HfGe6C7 (space group Imm2); PBEsol; cell volume (Z = 2): 348.1 Å³
Zn3V2O8 (space group P-1); PBEsol; cell volume (Z = 1): 159.9 Å³